DFT results

Calculations on Im-3m Li(111) on a P21/c MoO2(10-1) substrate, coincidence cell 3 with r2SCAN+rVV10 yield an ideal work of separation of 3.21 J/m^2, a shortest distance across the interface of 1.80 Å and a ΔΦ (Li relative to MoO2) of -1.90 eV.
With r2SCAN+rVV10, we obtain for Ti2VS6 [P-1] a computed single-layer band gap of 0.06 eV and a computed smallest monolayer direct gap within a single spin channel of 0.06 eV.
Calculations on a native thulium interstitial (Tm_{i}) in thulium oxyiodide [P4/nmm] (in the growth that favours it most) with r2SCAN+rVV10 with HSE06 band edges yield a formation energy in the +3 charge state with the Fermi level at the valence band maximum of -4.00 eV, a formation energy in the +2 charge state with the Fermi level at the valence band maximum of -2.39 eV, a formation energy in the +1 charge state with the Fermi level at the valence band maximum of 0.55 eV, a formation energy in the 0 charge state with the Fermi level at the valence band maximum of 3.88 eV and a formation energy in the -1 charge state with the Fermi level at the valence band maximum of 7.63 eV.
With r2SCAN with HSE06 band edges, we obtain for Ga on Cu's site in Cu2GaAlO4 [P-3m1] (in the growth that favours it most) (remark: further charges may be stable) a formation energy in the +2 charge state with the Fermi level at the valence band maximum of 1.28 eV, a formation energy in the +1 charge state with the Fermi level at the valence band maximum of 1.95 eV and a formation energy in the 0 charge state with the Fermi level at the valence band maximum of 3.31 eV.
Calculations on La2ScPd3Sn4 [P-4m2] with r²SCAN yield an unscreened Drude plasma frequency ħω_p of 3.31 eV, a minimum unscreened ħω_p over polarizations of 1.48 eV, a lowest plasmon excitation energy of 12.79 eV, a fraction of incident sunlight absorbed by an opaque specimen of 47 %, a fraction of daylight transmitted by a 10-nm-thick film of 29 % and a width of the hyperbolic region of 0.00 eV.
Calculations on Li6Tl3In [P21/m] with r²SCAN yield a volume of 19.4 Å³/atom.
With r²SCAN, we obtain for Zr3CoNiPdAl3 [P-6] an average atomic basin volume of zirconium from Bader analysis of 14.3 Å³, an average atomic basin volume of cobalt from Bader analysis of 20.2 Å³, an average atomic basin volume of nickel from Bader analysis of 24.4 Å³, an average atomic basin volume of palladium from Bader analysis of 25.6 Å³ and an average atomic basin volume of aluminum from Bader analysis of 11.4 Å³.
With r2SCAN+rVV10, we obtain for a (10-10)-oriented B4 magnesium selenide surface (outermost layer MgSe, subsurface MgSe) a surface energy of 0.59 J/m^2.
With r2SCAN+rVV10, we obtain for Cs2Cu2TiSe4 [P42/mcm] a computed band gap of 1.54 eV.
With HSE, we obtain for a copper-site vacancy (V_{Cu}) in SrCuSeF [P4/nmm] an ε(0/−) − E_v of 0.11 eV and an E_c − ε(0/−) of 2.38 eV.
With HSE, we obtain for a (110)-oriented Bi2GeO5 surface [Cmc21] (outermost layer Bi, subsurface O and O, from the bulk band edges) a CBM depth below vacuum of 1.88 eV.
Calculations on negative charge carriers (e⁻) in cadmium diphosphide [I4122] with HSE06+SOC yield a maximum power factor divided by relaxation time at 600 K with a Seebeck coefficient magnitude of at least 100 μV/K of 14 ×10¹⁰ W/(m K² s) and a maximum power factor divided by relaxation time at 900 K with a Seebeck coefficient magnitude of at least 100 μV/K of 32 ×10¹⁰ W/(m K² s).